Computed values

DFT-r2SCAN gives Ca6Rh2Ag in Immm a density of states at the Fermi energy of 0.50 per eV per atom.